Calculated properties

We ran r2SCAN+rVV10 on C12H12MnN10O2 [P21/c] and found that its Curie Weiss temperature is -1.1 K.
We ran r2SCAN+U on rhombohedral Na3CoSc3O8 [No. 166] and found that its Curie Weiss temperature is -3.4 K.
When monoclinic Rb2Ni3F8 [No. 12] is calculated with r2SCAN+U, the Curie Weiss temperature is 3.9 K.
When NiScTeO6 [P42nm] is calculated with r2SCAN+U, the Curie Weiss temperature is -12 K.